Computed values

Within DFT-r2SCAN, NiRuIr2 [Pmmm, orthorhombic] is found to have a conventional cell volume of 52.72 Å³ and a number of formula units Z of 1.

Within DFT-PBEsol, Th2Tl [I4/mcm, tetragonal] is found to have a conventional cell volume (12 atoms) of 358.4 Å³ and a volume per atom of 29.87 Å³.

PCl9 [Imm2, orthorhombic] was studied in r2SCAN+D4, where its conventional cell volume equals 553.8 Å³ and its number of formula units Z equals 2.

HfTi3N4 [P6_3/mmc, hexagonal] was studied in DFT-r2SCAN, where its conventional cell volume equals 160.2 Å³ and its number of formula units Z equals 2.

Within DFT-r2SCAN, CaYNi2P2 [P-3m1, trigonal] is found to have a conventional cell volume of 103.5 Å³ and a number of atoms in the cell of 6.

Cd4SeS3 [Amm2, orthorhombic] was studied in DFT-r2SCAN, where its conventional cell volume equals 420.7 Å³ and its number of formula units Z equals 2.

ordered Sc0.75In0.25N [Pmmm, orthorhombic] was studied in DFT-r2SCAN, where its conventional cell volume equals 94.28 Å³, its number of atoms in the cell equals 8 and its volume per atom equals 11.79 Å³.

Within DFT-PBE, gamma-TiCu [P4/nmm, tetragonal] is found to have a conventional cell volume (Z = 2) of 57.92 Å³.

Within DFT-PBEsol, Hg8S6TeSe [Cm, monoclinic] is found to have a conventional cell volume of 858.0 Å³ and a number of atoms in the cell of 32.

Within DFT-r2SCAN, TaZnAl [Imma, orthorhombic] is found to have a conventional cell volume of 179.2 Å³ and a number of formula units Z of 4.

Within PET-OMat-S+D3(BJ) (machine-learned potential), BiSb5Te9 [Cm, monoclinic] is found to have a conventional cell volume of 970.9 Å³ and a number of formula units Z of 2.

Within DFT-r2SCAN, ZrGaInAl [Pmmm, orthorhombic] is found to have a conventional cell volume of 75.74 Å³ and a number of formula units Z of 1.

Within DFT-PBEsol, Cu2Bi2SnO4SeS [Cmcm, orthorhombic] is found to have a conventional cell volume (44 atoms) of 652.7 Å³.

Cs3NiO2(O2)2 [P-1, triclinic] was studied in r2SCAN+U, where its conventional cell volume equals 469.6 Å³ and its number of atoms in the cell equals 20.

YInTe2 [R-3m] was studied in DFT-r2SCAN, where its conventional cell volume (hexagonal axes, 12 atoms) equals 409.3 Å³.

Within PET-OMat-S (machine-learned potential), MnFeAs [P4/nmm, tetragonal] is found to have a conventional cell volume (6 atoms) of 81.80 Å³.

Within PET-OMat-S (machine-learned potential), thoreaulite (SnTa2O6) is found to have a conventional cell volume (36 atoms) of 482.4 Å³.

Within r2SCAN+SOC, Lu3TiSn2N2 [P3m1] is found to have a conventional cell volume of 141.3 Å³, a number of atoms in the cell of 8 and a volume per atom of 17.66 Å³.

Cs4CdCo3F12 [C2] was studied in PBE+U, where its conventional cell volume equals 715.2 Å³ and its number of atoms in the cell equals 40.

Within DFT-r2SCAN, InAl5P4As2 [P3m1, trigonal] is found to have a conventional cell volume of 265.4 Å³ and a number of formula units Z of 1.

Ca2Au3In [Fmmm, orthorhombic] was studied in DFT-r2SCAN, where its conventional cell volume (48 atoms) equals 1114 Å³ and its volume per atom equals 23.20 Å³.

Y2Zn2AsSbO2 [P4mm] was studied in r2SCAN+rVV10, where its conventional cell volume equals 144.6 Å³ and its number of formula units Z equals 1.

Y2GaSi2 [Immm] was studied in DFT-PBEsol, where its conventional cell volume (10 atoms) equals 198.3 Å³.

LiK2BiI6 [R3, rhombohedral] was studied in PET-MAD-S 1.6 (machine-learned potential), where its conventional cell volume (hexagonal axes, Z = 3) equals 1274 Å³.

MgV2O6 [C2/m, monoclinic] was studied in PET-OMat-S (machine-learned potential), where its conventional cell volume (Z = 2) equals 252.4 Å³ and its volume per atom equals 14.02 Å³.

LuTiO3 perovskite was studied in r2SCAN+U, where its conventional cell volume (20 atoms) equals 225.6 Å³ and its volume per atom equals 11.28 Å³.

Within DFT-r2SCAN, Sr2MoOS3 [P21] is found to have a conventional cell volume of 1198 Å³ and a number of formula units Z of 8.

CuIn2Se3Br [Cm] was studied in DFT-r2SCAN, where its conventional cell volume equals 393.7 Å³, its number of atoms in the cell equals 14 and its volume per atom equals 28.12 Å³.

Within DFT-r2SCAN, Ta7(P2O7)8 [P-1, triclinic] is found to have a conventional cell volume (79 atoms) of 1097 Å³.

Within DFT-HSE06, Li2Fe3VO8 [Amm2, orthorhombic] is found to have a conventional cell volume (Z = 2) of 297.6 Å³ and a volume per atom of 10.63 Å³.

Within DFT-PBEsol, V3WCo4Ge4 [Pm, monoclinic] is found to have a conventional cell volume of 151.0 Å³ and a number of atoms in the cell of 12.

Within r2SCAN+U, MnThO3 [Pnma, orthorhombic] is found to have a conventional cell volume of 264.6 Å³ and a number of atoms in the cell of 20.